First-principles data

WPd2 (space group Immm) by DFT (r2SCAN) -> interband ε2 (3 eV) 27, interband ε2 (5 eV) 9.0
rhombohedral Y2MnFe (space group R3m) by r2SCAN+rVV10 -> interband ε2 (3 eV) 10, interband ε2 (5 eV) 6.1
tetragonal Ti2Fe2Ni2GaAl (space group P-4m2) by DFT (r2SCAN) -> interband ε2 (3 eV) 23, interband ε2 (5 eV) 8.8
L10 PtZn (space group P4/mmm) by DFT (r2SCAN) -> interband ε2 (3 eV) 10, interband ε2 (5 eV) 6.3
tetragonal Zr5BiAs2 (space group I4/mcm) by DFT (r2SCAN) -> interband ε2 (3 eV) 11, interband ε2 (5 eV) 11
tetragonal ScZr2Sn (space group P4/mmm) by DFT (r2SCAN) -> interband ε2 (3 eV) 12, interband ε2 (5 eV) 11
tetragonal MoNi9Si2 (space group P4/mmm) by DFT (r2SCAN) -> interband ε2 (0.5 eV) 54, interband ε2 (0.75 eV) 58, interband ε2 (1 eV) 49, interband ε2 (1.25 eV) 55, interband ε2 (1.5 eV) 51, interband ε2 (2 eV) 31
monoclinic NbO2 (niobium dioxide) (space group C2/m) by DFT (r2SCAN) -> interband ε2 (0.5 eV) 13, interband ε2 (0.75 eV) 8.6, interband ε2 (1 eV) 5.5, interband ε2 (1.25 eV) 4.9, interband ε2 (1.5 eV) 5.6, interband ε2 (2 eV) 5.7
hexagonal Y3Zr3Rh9Si2 (space group P-62m) by DFT (r2SCAN) -> interband ε2 (0.5 eV) 64, interband ε2 (0.75 eV) 41, interband ε2 (1 eV) 31, interband ε2 (1.25 eV) 27, interband ε2 (1.5 eV) 26, interband ε2 (2 eV) 18
tetragonal Ca2Pd3AgAs4 (space group P-4m2) by DFT (r2SCAN) -> interband ε2 (0.5 eV) 48, interband ε2 (0.75 eV) 56, interband ε2 (1 eV) 39, interband ε2 (1.25 eV) 28, interband ε2 (1.5 eV) 21, interband ε2 (2 eV) 7.4
tetragonal ScPt2Au (space group I4/mmm) by DFT (r2SCAN) -> interband ε2 (0.5 eV) 2.8, interband ε2 (0.75 eV) 4.6, interband ε2 (1 eV) 13, interband ε2 (1.25 eV) 22, interband ε2 (1.5 eV) 27, interband ε2 (2 eV) 28
Sc6PtCu5 (space group Cmmm) by DFT (r2SCAN) -> interband ε2 (0.5 eV) 88, interband ε2 (0.75 eV) 33, interband ε2 (1 eV) 15, interband ε2 (1.25 eV) 11, interband ε2 (1.5 eV) 7.9, interband ε2 (2 eV) 7.0